Computed values

NaLiGa2Cl8 [I-4m2, no. 119]
functional: r2SCAN+rVV10
mean Bader basin volume (Na): 9.4 Å³
mean Bader basin volume (Li): 4.6 Å³
mean Bader basin volume (Ga): 10.9 Å³
mean Bader basin volume (Cl): 33.5 Å³

Nb4O5 [P42/nmc, no. 137]
functional: DFT-r2SCAN
percent change of axes for 1 percent of volume (a): 0.34
percent change of axes for 1 percent of volume (c): 0.32

junction between In0.3125Al0.6875As0.9375P0.0625 and InP0.4375As0.5625 (substrate: InP(110))
functional: HSE06 with spin–orbit coupling
electron barrier from the first layer into the second: -0.620 eV
hole barrier from the first layer into the second: -0.233 eV
computed first layer's gap: 1.644 eV
computed second layer's gap: 0.791 eV

W3Ta3Al2 [Pmm2, no. 25]
functional: DFT-HSE06
density of states within about 0.4 eV of the Fermi level: 0.688 states/eV per atom
highest zone-centre vibration of the computed cell: 337.9 cm⁻¹

SrAc3Fe4O12 [Amm2, no. 38]
functional: r2SCAN+U
computed band gap with spin-orbit coupling: 0.00 eV

P63/mmc WSe2(0001) deposited on Fm-3m PbSe(111)
functional: r2SCAN+rVV10
work of separation: 0.26 J/m²
shortest distance across: 3.34 Å
interface dipole: 0.01 eV

AgCu5F12 [P-1]
functional: DFT-r2SCAN
gap slope with pressure: -31.7 meV/GPa
computed gap slope with log volume: 2.31 eV
log moment slope with log volume: 0.02
hydrostatic bulk modulus: 72.8 GPa

WMo2S4Te2 [Cm, no. 8]
functional: rVV10
lowest optical phonon at the zone centre (negative if imaginary): 84.41 cm⁻¹

Nb2C [Pnma], (001) surface, ending in half a plane of Nb over C, C and 4 Nb
functional: DFT-r2SCAN
surface energy: 3.2 J/m2

KBe2InF8 [C2/m, no. 12]
functional: r2SCAN with spin–orbit coupling
valence spin splitting: 0.00 meV
valence spin splitting coefficient α: 0.00 eV Å
conduction spin splitting: 0.00 meV
conduction spin splitting coefficient α: 0.00 eV Å

VPd6Al [P4/mmm, no. 123]
functional: DFT-r2SCAN
shear modulus: 69 GPa
Young's modulus: 185 GPa

Tl2InPaF8 [I-4m2, no. 119]
functional: DFT-r2SCAN
r2SCAN gap without the coupling: 2.59 eV

wurtzstannite Cu2ZnSnS4
functional: r2SCAN with spin–orbit coupling
remark: The undoped crystal's own electrons and holes change the coefficient by 10 μV/K or more up to 10¹⁹ per cm³ at 600 K and up to 10²⁰ at 900 K, and the second set's often at heavier doping and lower temperature too. Those values, of which some even have their sign reversed, hang on the gap, and on giving electrons and holes the same relaxation time. r2SCAN usually makes a gap too narrow. HSE06 gives these bands a gap of 1.22 eV
undoped conductivity over relaxation time (c, 300 K): 0.00079 ×10¹⁸ per Ω m s
undoped conductivity over relaxation time (c, 600 K): 0.099 ×10¹⁸ per Ω m s
undoped conductivity over relaxation time (c, 900 K): 0.60 ×10¹⁸ per Ω m s

amorphous Al50Si50 oxynitride with 6% N
functional: r2SCAN+rVV10
remark: a learned potential made the glass
Cahill-Pohl minimum thermal conductivity at 300 K: 1.3 W/(m K)
Cahill-Pohl minimum thermal conductivity at high temperature: 1.6 W/(m K)
longitudinal speed of sound: 6.96 km/s
transverse speed of sound: 4.00 km/s

benitoite-type TlGe3TaO9
functional: DFT-r2SCAN
elastic constant (C11): 120 GPa
elastic constant (C12): 30.3 GPa
elastic constant (C13): 58.1 GPa
elastic constant (C33): 173 GPa
elastic constant (C44): 29.0 GPa

Na2MnI2Cl2 [C2/m]
functional: r2SCAN+U+rVV10
field gradient Vzz (Na): 0.179 ×10²¹ V/m²
field gradient's asymmetry (Na): 0.90
quadrupole coupling size (Na): 0.450 MHz
highest NQR line (Na): 0.253 MHz
field gradient Vzz (Mn): -5.43 ×10²¹ V/m²
field gradient's asymmetry (Mn): 0.00

GaAlSb2 [P-4m2, no. 115]
functional: r2SCAN+rVV10 with independent particles and HSE06's gap, at long wavelengths
long-wave birefringence by independent particles: 0.002
long-wave refractive index by independent particles: 3.40

CaYAuAg [F-43m, no. 216]
functional: OFR2
density of states within about 0.2 eV of the Fermi level: 0.672 states/eV per atom
mean Fermi velocity: 5.842 10⁵ m/s

KNaMg2As2 [P4mm]
functional: MACE-MPA-0 (machine-learned potential)
lowest optical phonon at the zone centre (negative if imaginary): 85.63 cm⁻¹

BaAuGe [P63/mmc, no. 194]
functional: DFT-r2SCAN
interband ε2 (3 eV): 2.9
interband ε2 (5 eV): 6.4

LiBiOSe [P4/nmm, no. 129]
functional: r2SCANh
computed band gap: 2.1 eV

TaSnSe4 [P2/m, no. 10]
functional: HSE06+D3(BJ)
density of states within about 0.4 eV of the Fermi level: 0.281 states/eV per atom

YNi2B2 [Fddd], +2% uniaxial strain along [001], other dimensions held
functional: DFT-PBEsol
density of states within about 0.2 eV of the Fermi level: 0.597 states/eV per atom
energy relative to the unstrained cell: 3.517 meV/atom
uniaxial stress, positive in tension: 4.355 GPa

cubic perovskite SrGeO3, free carriers (electrons)
functional: r2SCAN with spin–orbit coupling
remark: The undoped crystal's own electrons and holes change the coefficient by 10 μV/K or more up to 10¹⁸ per cm³ at 900 K, and the second set's often at heavier doping and lower temperature too. Those values hang on the gap, and on giving electrons and holes the same relaxation time. r2SCAN usually makes a gap too narrow. HSE06 gives these bands a gap of 2.01 eV
Seebeck coefficient at 600 K (doping 1e+18 per cm³): -367 μV/K
Seebeck coefficient at 600 K (doping 1e+19 per cm³): -181 μV/K
Seebeck coefficient at 600 K (doping 1e+20 per cm³): -56 μV/K